First-principles data

Task: estimate the PET-OMAD-S (machine-learned potential) result for HfTiV2Ge2 in Cmmm, #65.
Answer: unit cell volume 370.2 Å³ and number of formula units Z 4

Task: estimate the r²SCAN+rVV10 result for Zn(NO3)2·2H2O in P2_1/c, #14.
Answer: volume of the unit cell 276.9 Å³ and number of atoms in the cell 30

Q: What does r²SCANh give for BiIn8Ga16Al7O48 in C2, #5?
A: The unit cell volume (160 atoms) is 1790 Å³.

Task: estimate the MACE-MPA-0 (machine-learned potential) result for wurtzite CdS in P63mc.
Answer: volume of the unit cell (Z = 2) 105.3 Å³ and volume per atom 26.32 Å³

Task: estimate the r²SCAN+rVV10 result for CaPtP in Pmc2_1, #26.
Answer: unit cell volume 234.1 Å³ and number of formula units Z 4

Task: estimate the r2SCAN result for NbNi14Sn in P4/mmm, #123.
Answer: cell volume (16 atoms) 183.0 Å³ and volume per atom 11.44 Å³

Task: estimate the HISS+SOC result for AgCuInGaTe4 in I-4, #82.
Answer: unit cell volume 485.1 Å³ and number of atoms in the cell 16

Q: What does LDA give for HfNb2Ti3N6 in P312, #149?
A: The unit cell volume is 123.2 Å³, the number of atoms in the cell is 12 and the volume per atom is 10.26 Å³.